At the PBEsol+DMFT level, Ni3AgCo2Sn2 (Pm) shows an electronic specific-heat coefficient γ of 41.560 mJ/(mol K²).
At the r2SCAN+rVV10 level, orthorhombic Cd₄Te₃Se (#25) shows a vib. entropy (50 K) of 84.0 J/(mol K), a vib. entropy (100 K) of 176.0 J/(mol K), a vib. entropy (200 K) of 298.4 J/(mol K), a vib. entropy (298 K) of 375.2 J/(mol K), a vib. entropy (600 K) of 512.0 J/(mol K) and a vib. entropy (1000 K) of 613.6 J/(mol K).
According to r2SCAN+rVV10, amorphous Zn75Sn16Ge9 oxide (remark: a learned potential made the glass) has a S_vib at T = 300 K of 2.68 k_B per atom and a ZPE of 62.2 meV atom⁻¹.
At the a learned potential, harmonic, at constant volume, without any electrons' part, on a structure that the potential relaxed and DFT didn't level, BaMg3Hg2 (C2/m) shows a constant-volume heat capacity CV at 298 K (MLIP, harmonic approximation) of 144.0 J/(mol K).
According to PET-MAD, harmonic, on a structure that the potential relaxed and DFT didn't, triclinic In₂SnO₅ (#2) has an upper-to-lower edge frequency ratio of the lowest phonon band gap (machine-learning potential, 1 if no gap) of 1.02, a zero-point energy from a machine-learned potential of 63.5 meV atom⁻¹ and a vibrational entropy at 298 K from a machine-learning potential of 166.4 J/(mol K).
According to PBEsol+DMFT, rhombohedral Ti₃Mg₂ (#166) has an electronic specific-heat coefficient γ of 38.550 mJ/(mol K²).
According to r2SCAN meta-GGA, tetragonal Nb₅Si₂As (#140) has an energy above hull (E_hull) of 3 meV atom⁻¹, a cohesive energy (E_coh) of 6.26 eV per atom, a Fermi-level density of states of 0.50 per eV per atom, a Sommerfeld parameter γ from the bare DOS at EF of 9.44 mJ/(mol K²) and a D_calc of 7.62 g cm⁻³.
At the PBEsol+DMFT level, a (100) film of HfZrCoAs (about 10 Å thick (on the ordered crystal's own axes)) shows an electronic specific-heat coefficient γ of 9.792 mJ/(mol K²).
At the r2SCAN meta-GGA level, trigonal GaB₂NAs₂ (#156) shows a lowest ω_opt(Γ) (< 0 if imaginary) of 106.9 cm⁻¹, an αV/3 (300 K) of 4.457 ×10⁻⁶ K⁻¹, a linear thermal expansivity normal to the c-axis at 300 K of 4.797 ×10⁻⁶ K⁻¹, a linear expansion coefficient α∥c at 300 K of 3.777 ×10⁻⁶ K⁻¹, a Grüneisen constant γ at 300 K of 0.889 and an isobaric heat capacity Cp at T = 300 K of 104.70 J/(mol K).
At the r2SCAN meta-GGA level, Mo3Rh2Pt2 (P-1) shows an energy above hull (E_hull) of 90 meV atom⁻¹, a cohesive energy (E_coh) of 5.81 eV per atom, a Fermi-level density of states of 0.78 per eV per atom, a Sommerfeld parameter γ from the bare DOS at EF of 12.88 mJ/(mol K²), a D_calc of 14.12 g cm⁻³ and a ΔEf with SOC of -0.215 eV per atom.
According to r2SCAN meta-GGA, tetragonal Ba₅InGe₂ (#140) has an energy above hull (E_hull) of 32 meV atom⁻¹, a cohesive energy (E_coh) of 3.14 eV per atom, a Fermi-level density of states of 0.42 per eV per atom, a Sommerfeld parameter γ from the bare DOS at EF of 7.92 mJ/(mol K²) and a D_calc of 4.76 g cm⁻³.
At the PBEsol+DMFT level, tetragonal TiCuSiP (#129) (fixed ZrCuSiP cell) shows an electronic specific-heat coefficient γ of 3.068 mJ/(mol K²).
At the r2SCAN meta-GGA level, tetragonal YPd₂In₇ (#139) shows an energy above hull (E_hull) of 0.0 meV atom⁻¹, a cohesive energy (E_coh) of 3.43 eV per atom, a Fermi-level density of states of 0.30 per eV per atom, a Sommerfeld parameter γ from the bare DOS at EF of 7.0 mJ/(mol K²) and a D_calc of 8.04 g cm⁻³.
According to PBEsol+DMFT, trigonal VWCN (#156) (+1.6% uniaxial deformation along [112̄0]) has an electronic specific-heat coefficient γ of 1.924 mJ/(mol K²).
According to r2SCAN meta-GGA, monoclinic Ca₈Fe₃N₈ (#12) has an energy above hull (E_hull) of 7 meV atom⁻¹, a cohesive energy (E_coh) of 4.55 eV per atom, a Fermi-level density of states of 0.12 per eV per atom, a Sommerfeld parameter γ from the bare DOS at EF of 5.5 mJ/(mol K²) and a D_calc of 3.32 g cm⁻³.
According to r2SCAN meta-GGA, orthorhombic HfNiSi (#62) has a vib. entropy (50 K) of 5.4 J/(mol K), a vib. entropy (100 K) of 23.1 J/(mol K), a vib. entropy (200 K) of 56.7 J/(mol K), a vib. entropy (298 K) of 82.2 J/(mol K), a vib. entropy (600 K) of 131.1 J/(mol K) and a vib. entropy (1000 K) of 168.6 J/(mol K).
According to r2SCAN meta-GGA, tetragonal La₂Pd₄GeP₃ (#99) has an energy above hull (E_hull) of 31 meV atom⁻¹, a cohesive energy (E_coh) of 4.88 eV per atom, a Fermi-level density of states of 0.35 per eV per atom, a Sommerfeld parameter γ from the bare DOS at EF of 8.3 mJ/(mol K²) and a D_calc of 7.98 g cm⁻³.
According to r2SCAN meta-GGA, tetragonal LaMg₈Al₄ (#139) has an energy above hull (E_hull) of 28 meV atom⁻¹, a cohesive energy (E_coh) of 2.58 eV per atom, a Fermi-level density of states of 0.38 per eV per atom, a Sommerfeld parameter γ from the bare DOS at EF of 11.8 mJ/(mol K²) and a D_calc of 2.62 g cm⁻³.
At the r2SCAN meta-GGA level, LaRh2Bi3 (Pmc21) shows an energy above hull (E_hull) of 101 meV atom⁻¹, a cohesive energy (E_coh) of 4.07 eV per atom, a Fermi-level density of states of 0.63 per eV per atom, a Sommerfeld parameter γ from the bare DOS at EF of 8.88 mJ/(mol K²), a D_calc of 11.05 g cm⁻³ and a ΔEf with SOC of -0.428 eV per atom.
At the r2SCAN meta-GGA level, monoclinic SrGaIrO₅ (#15) shows an isochoric molar heat capacity at 50 K of 25.6 J/(mol K), an isochoric molar heat capacity at 100 K of 65.6 J/(mol K), an isochoric molar heat capacity at 200 K of 121.6 J/(mol K), an isochoric molar heat capacity at 298 K of 152.0 J/(mol K), an isochoric molar heat capacity at 600 K of 184.8 J/(mol K) and an isochoric molar heat capacity at 1000 K of 193.6 J/(mol K).
At the r2SCAN+U level, SnNbMoO6 (P42nm) shows a vib. entropy (50 K) of 7.2 J/(mol K), a vib. entropy (100 K) of 33.3 J/(mol K), a vib. entropy (200 K) of 99.0 J/(mol K), a vib. entropy (298 K) of 159.3 J/(mol K), a vib. entropy (600 K) of 292.5 J/(mol K) and a vib. entropy (1000 K) of 401.4 J/(mol K).
At the r2SCAN meta-GGA level, rhombohedral NbVCo₆ (#160) shows an energy above hull (E_hull) of 52 meV atom⁻¹, a cohesive energy (E_coh) of 4.95 eV per atom, a Fermi-level density of states of 0.81 per eV per atom, a Sommerfeld parameter γ from the bare DOS at EF of 15.20 mJ/(mol K²) and a D_calc of 9.02 g cm⁻³.
According to r2SCAN+U, monoclinic Li₃V₂F₈ (#14) has an energy above hull (E_hull) of 41 meV atom⁻¹, a Fermi-level density of states of 0.32 per eV per atom, a Sommerfeld parameter γ from the bare DOS at EF of 9.8 mJ/(mol K²) and a D_calc of 3.28 g cm⁻³.
According to r2SCAN meta-GGA, orthorhombic LaY₂Sn (#63) has an energy above hull (E_hull) of 49 meV atom⁻¹, a cohesive energy (E_coh) of 4.39 eV per atom, a Fermi-level density of states of 0.80 per eV per atom, a Sommerfeld parameter γ from the bare DOS at EF of 7.52 mJ/(mol K²), a D_calc of 5.52 g cm⁻³ and a ΔEf with SOC of -0.532 eV per atom.
At the r2SCAN meta-GGA level, Th6RuSn2 (P-62m) shows an energy above hull (E_hull) of 13 meV atom⁻¹, a cohesive energy (E_coh) of 5.86 eV per atom, a Fermi-level density of states of 0.89 per eV per atom, a Sommerfeld parameter γ from the bare DOS at EF of 18.90 mJ/(mol K²), a D_calc of 10.97 g cm⁻³ and a ΔEf with SOC of -0.490 eV per atom.
According to r2SCAN, harmonic, at constant volume, alpha-strontium monoaluminate (SrAl2O4) has a Cv (r2SCAN, harmonic, T = 298 K) of 121.8 J/(mol K). Experiment gives it a heat capacity of 119.03 J/(mol K) (298 K).
According to r2SCAN+rVV10, orthorhombic Y₃AlC₃ (#51) has an energy above hull (E_hull) of 0.0 meV atom⁻¹, a cohesive energy (E_coh) of 6.23 eV per atom, a Fermi-level density of states of 0.29 per eV per atom, a Sommerfeld parameter γ from the bare DOS at EF of 4.69 mJ/(mol K²) and a D_calc of 4.39 g cm⁻³.
At the r2SCAN+rVV10 level, BaP (P-62m) shows a vib. entropy (50 K) of 11.6 J/(mol K), a vib. entropy (100 K) of 31.0 J/(mol K), a vib. entropy (200 K) of 59.0 J/(mol K), a vib. entropy (298 K) of 77.4 J/(mol K), a vib. entropy (600 K) of 111.2 J/(mol K) and a vib. entropy (1000 K) of 136.4 J/(mol K).
At the r2SCAN meta-GGA level, monoclinic Ti₂Nb₄Zn₃C₃ (#15) shows an energy above hull (E_hull) of 91 meV atom⁻¹, a cohesive energy (E_coh) of 5.70 eV per atom, a Fermi-level density of states of 0.56 per eV per atom, a Sommerfeld parameter γ from the bare DOS at EF of 15.7 mJ/(mol K²) and a D_calc of 6.82 g cm⁻³.
At the PBEsol+DMFT level, hexagonal TiN (titanium(III) nitride) (#189) shows an electronic specific-heat coefficient γ of 5.704 mJ/(mol K²). Measurements on TiN (Fm-3m) find a Sommerfeld coefficient of 2.5 mJ/(mol K²) (low-temperature specific heat).
At the r2SCAN meta-GGA level, orthorhombic ScHfGe₂ (#38) shows an energy above hull (E_hull) of 6 meV atom⁻¹, a cohesive energy (E_coh) of 5.32 eV per atom, a Fermi-level density of states of 0.34 per eV per atom, a Sommerfeld parameter γ from the bare DOS at EF of 3.16 mJ/(mol K²), a D_calc of 8.26 g cm⁻³ and a ΔEf with SOC of -0.786 eV per atom.
At the PBEsol+DMFT level, rhombohedral Ti₂In₂N (#166) shows an electronic specific-heat coefficient γ of 8.585 mJ/(mol K²).